When LiAg5Br8 (I-4) is calculated with r2SCAN+rVV10, the electric field gradient V_zz at Li is 0.10 ×10²¹ V/m², the Li-site field-gradient asymmetry parameter is 0.00, the magnitude of the Li quadrupole coupling constant is 0.099 MHz and the highest NQR transition frequency for Li is 0.050 MHz. We ran DFT-HSE06 on NbVIr2Ge2 (Pm) and found that its theoretical band gap is 1.15 eV. We ran DFT-r2SCAN on YAgS2 (P-421m) and found that its energy above hull (E_hull) is 0.0 meV/atom, its energy of cohesion is 4.79 eV atom⁻¹ and its density ρ is 4.94 g/cm^3. When Fe4Rh2Pd3 (P-3m1) is calculated with DFT-r2SCAN, the saturation magnetization is 1.52 T and the DOS spin polarization at E_F is -67 %. When Co on Sn's site in Cu6SnWS8 (F-43m) is calculated with r2SCAN with HSE06 band edges (remark: further charges may be stable), the unpaired-electron count n_unp at a net charge of +1 is 0.00, the unpaired-electron count n_unp at a net charge of 0 is 1, the unpaired-electron count n_unp at a net charge of -1 is 2 and the unpaired-electron count n_unp at a net charge of -2 is 3. When thorium dioxide (Fm-3m) (at T = 300 K) is calculated with DFT-r2SCAN, the 50% quantile of the κ_L-weighted phonon frequency distribution for a 100 nm grain size is 125 1/cm and the 90% quantile of the κ_L-weighted phonon frequency distribution for a 100 nm grain size is 349 1/cm. When CuAlSi2As4 (I-4) (temperature: 300, mass of: Cu, mass: 27.0) is calculated with Boltzmann equation in the hybrid HSE06, with Cu's mass set to 27, the direction-averaged lattice thermal conductivity κ_lat at 300 K from the HSE06 phonon BTE with one element's atomic mass altered is 50.36 W m-1 K-1, the κ_L along the highest-κ_L direction with one element's mass modified (BTE, HSE06, 300 K) is 51.98 W m-1 K-1, the smallest principal value of the HSE06 BTE lattice thermal conductivity tensor at 300 K with the mass of one element artificially altered is 47.11 W m-1 K-1, the lattice thermal conductivity anisotropy ratio κ_max/κ_min at 300 K (BTE, HSE06, one element's mass changed) is 1.10, the HSE06-BTE mean phonon thermal conductivity κ_ph at 300 K with no isotope disorder and the mass of one element substituted is 50.61 W m-1 K-1 and the average phonon linewidth-to-frequency ratio at 300 K from the HSE06 Boltzmann transport equation with the mass of one element altered is 0.51 %. We ran DFT-r2SCAN on MgCu9Sb2 (R-3m) and found that its Im ε_inter at ħω = 0.5 eV is 163, its Im ε_inter at ħω = 0.75 eV is 88, its Im ε_inter at ħω = 1 eV is 62, its Im ε_inter at ħω = 1.25 eV is 41, its Im ε_inter at ħω = 1.5 eV is 32 and its Im ε_inter at ħω = 2 eV is 18. When Al2O2(CO3) (P21) is calculated with r2SCAN+rVV10, the formation energy per atom is -2.52 eV atom⁻¹. When Rb3SeI (Pnma) is calculated with r2SCAN+rVV10, the formation energy per atom is -1.41 eV atom⁻¹. When Ag2AuTe5 (C2/m) is calculated with r2SCAN+rVV10, the theoretical band gap is 0.00 eV. We ran r2SCAN shifted to the HSE06 gap on AgCu2TeO6 (C2/c) and found that its theoretical energy difference ΔE (absorption onset minus band gap) is 0.04 eV, its direct absorption onset at α = 10 μm⁻¹ is 1.88 eV, its direct-transition absorption coefficient α(589 nm) is 32 per μm and its ideal solar conversion efficiency of a 0.5 micron thick PV cell without phonon-assisted absorption is 26.5 %. When RhNiMg2 (P4/mmm) is calculated with MACE-MPA-0 (machine-learned potential), the modulus of rigidity (Hill average) is 46.31 GPa, the Young's modulus (Voigt–Reuss–Hill average) is 119.9 GPa, the elastic stiffness constant C11 is 168.5 GPa, the elastic stiffness constant C12 is 37.39 GPa, the elastic stiffness constant C13 is 83.03 GPa and the elastic stiffness constant C33 is 132.0 GPa. We ran DFT-r2SCAN on Zr2Ni2AlSb (I-42d) (remark: signs depend on the cell's orientation) and found that its ionic part of the EO coefficient r41 is 0.21 pm/V and its ionic part of the EO coefficient r63 is 0.35 pm/V. We ran r2SCAN+rVV10 on Pnma NdGaO3(100) on F-43m SiC(110) and found that its work of interfacial separation is 3.74 J m-2, its minimum distance across the interface d_min is 1.67 Å and its interface dipole (ID) is -0.96 eV. When strontium orthovanadate (C2/m) is calculated with DFT-HSE06, the mean bond length between the Sr site and its 6 nearest neighbours is 2.650 Å. When Mg3NbO5 (P1) (non-spin-polarized) is calculated with DFT-r2SCAN, the theoretical band gap is 0.71 eV. When Ir2I5Br (Cm) is calculated with optPBE-vdW, the average volume per atom is 33.7 Å³/atom. When Mn2Co3Ge (Cmmm) is calculated with DFT-r2SCAN, the average Bader volume of Mn is 10.4 Å3, the average Bader volume of Co is 11.9 Å3 and the average Bader volume of Ge is 13.1 Å3. We ran DFT-r2SCAN on YbPt2Si (Pnma) and found that its electric field gradient V_zz at Si is 1.85 ×10²¹ V/m². We ran DFT-r2SCAN on TiMnGa (P63/mmc) and found that its K_0 is 106 GPa. When AcRhF7 (P21) is calculated with DFT-r2SCAN, the average partial charge on rhodium by Bader partitioning is 2.08 e, the average partial charge on actinium by Bader partitioning is 2.55 e and the average partial charge on fluorine by Bader partitioning is -0.66 e. When cesium lead carbonate fluoride (P-6m2) is calculated with DFT-r2SCAN, the bulk modulus (K) is 49 GPa. We ran PET-OMat-S (machine-learned potential) on BaCuInSi2 (I-4m2) (in the BaCuAlSi2 lattice) and found that its lowest optical phonon frequency at Γ (imaginary shown as negative) is 49.85 1/cm. When LaCoAsO6 (C2) is calculated with r2SCAN + spin-orbit coupling, the magnetic anisotropy constant K is 0.28 MJ/m³, the anisotropy energy E_ani is 0.19 meV per magnetic atom and the spin magnetization μ₀M is 0.11 T. We ran DFT-r2SCAN on Rb2WO2F4 (C2/m) and found that its energy above hull (E_hull) is 134 meV/atom, its energy of cohesion is 4.83 eV atom⁻¹, its density ρ is 5.11 g/cm^3 and its formation energy with SOC is -2.751 eV atom⁻¹. When ZnGaSb2 (I-42d) is calculated with DFT-HSE06, the theoretical band gap is 0.00 eV. We ran r2SCAN+rVV10 on C9H7Br2NO2 (Cc) and found that its carbon 2p occupation number per atom is 2.6, its DOS-weighted average of E − E_VBM over occupied C 2p states is -5.47 eV, its hydrogen 1s occupation number per atom is 0.6, its DOS-weighted average of E − E_VBM over occupied H 1s states is -5.76 eV, its oxygen 2p occupation number per atom is 4.4 and its DOS-weighted average of E − E_VBM over occupied O 2p states is -4.68 eV. We ran DFT-PBEsol on BaCd2Ge2 (I4/mmm) and found that its N(E) within ~0.2 eV of E_F is 0.377 states/eV per atom, its direction-averaged ω_p is 3.556 eV, its unscreened plasma energy in the basal plane is 3.499 eV, its Drude plasma frequency for light polarized along c is 3.669 eV, its product of resistivity and electron mean free path, averaged over directions is 25.30 10⁻¹⁶ Ω m² and its ρ_0λ within the basal plane is 28.10 10⁻¹⁶ Ω m². We ran PBEsol on HSE06 bands on conduction-band electrons in tetragonal zirconia and found that its conductivity effective mass m*_a (300 K) is 0.66 mₑ and its inertial (conductivity) effective mass parallel to c at 300 K is 2.1 mₑ. When p-type carriers in RhTaO4 (I41md) is calculated with r2SCAN + spin-orbit coupling (remark: The undoped crystal's own electrons and holes change the coefficient by 10 μV/K or more up to 10¹⁸ per cm³ at 900 K, and the second set's often at heavier doping and lower temperature too. Those values hang on the gap, and on giving electrons and holes the same relaxation time. r2SCAN usually makes a gap too narrow. HSE06 gives these bands a gap of 2.72 eV), the 900 K Seebeck coefficient when doped to 1e+18 carriers per cubic centimeter is 706 uV/K, the 900 K Seebeck coefficient when doped to 1e+19 carriers per cubic centimeter is 560 uV/K, the 900 K Seebeck coefficient when doped to 1e+20 carriers per cubic centimeter is 364 uV/K and the 900 K Seebeck coefficient when doped to 1e+21 carriers per cubic centimeter is 177 uV/K. When CeAgSn (P63mc) is calculated with DFT-r2SCAN, the cerium 5d occupation number per atom is 2.1, the cerium 5d band centre (filled states only, Fermi level at zero) is -2.31 eV, the cerium 4f occupation number per atom is 1.2, the cerium 4f band centre (filled states only, Fermi level at zero) is -0.60 eV, the silver 4d occupation number per atom is 9.7 and the silver 4d band centre (filled states only, Fermi level at zero) is -5.20 eV.